We ran DFT (r2SCAN) on KNiHg8 [Fm-3m] and found that its unit cell volume (40 atoms) is 1100 Å³ and its volume per atom is 27.50 Å³.